Within r2SCAN meta-GGA, MgCr2F10 (space group No. 5) is found to have a magnetic moment of 0.00 μB/formula unit.
Na2WReO6 (space group No. 14) was studied in r2SCAN+rVV10, where its magnetic moment equals 0.00 μB per formula unit.
Eu2O2(SO4) (space group No. 15) was studied in RPBE, where its total spin moment per formula unit equals 12.00 μB.
Within DFT-LDA, NiAs-type CrSb (remark: other calculations of this phase find no net moment) is found to have a total magnetic moment of 2.71 μB/formula unit.
Within r2SCAN+rVV10, Ag2Pt3S4 (space group No. 14) is found to have a net magnetic moment of 0.00 μB/formula unit.
Mg4InSbTe4 (space group No. 160) was studied in r2SCAN meta-GGA, where its total magnetic moment per formula unit equals 0.00 μB.
Within r2SCAN meta-GGA, Mn2Fe2PdPt (space group P2/m) (remark: not the ground state) is found to have a magnetic moment of 14.17 μB per formula unit.
Cs2NbSbO6 (space group No. 12) was studied in r2SCAN meta-GGA, where its magnetic moment equals 0.00 μB per formula unit.
Rh5Co (space group No. 164) was studied in AM05, where its magnetic moment per formula unit equals 1.95 μB.
Within DFT (PBEsol), RbCeTe2 (space group No. 166) (remark: the magnetic order is undecided) is found to have a total magnetic moment of 1.0 μB per formula unit.
Within r2SCAN meta-GGA, Rb3Pd9Ge4Si2 (space group No. 63) is found to have a magnetic moment of 0.00 μB per formula unit.
Within r2SCANh, Pb8Zr7MoO24 (space group No. 221) is found to have a magnetic moment per formula unit of 0.00 μB.
Sr6Mg2Sb2Te5 (space group No. 164) was studied in r2SCAN+rVV10, where its total magnetic moment equals 0.00 μB/formula unit.
Bi2Se2S (space group No. 164) was studied in r2SCAN meta-GGA, where its net magnetisation equals 0.00 μB per formula unit.
LiCa3Ag2As3 (space group No. 38) was studied in DFT (PBE), where its magnetic moment per formula unit equals 0.00 μB.
Within r2SCAN+U, Pt3TiO8 (space group P-1) is found to have a total magnetization per formula unit of 0.00 Bohr magnetons.
Within r2SCAN meta-GGA, alpha-BaAlF5 is found to have a magnetic moment per formula unit of 0.00 μB.
RhB (space group No. 194) was studied in r2SCAN meta-GGA, where its total magnetic moment equals 0.00 μB per formula unit.
Within r2SCAN meta-GGA, B2P2O7F2 (space group P1) is found to have a magnetic moment of 0.00 μB/formula unit.
Within r2SCAN meta-GGA, LaMgAlS4 (space group No. 74) is found to have a magnetic moment of 0.00 μB per formula unit.
LaAgTiO4 (space group No. 129) was studied in r2SCAN meta-GGA, where its total magnetic moment equals 0.00 μB per formula unit.
Within r2SCAN meta-GGA, O3-type NaCrS2 is found to have a magnetic moment per formula unit of 3.0 μB.
Within r2SCAN meta-GGA, NaSbO3 (space group Pm-3m) is found to have a magnetic moment of 0.00 μB per formula unit.
Within HSE06 hybrid DFT, Mn2SiO4 (space group No. 70) is found to have a net moment of 0.00 μB/formula unit.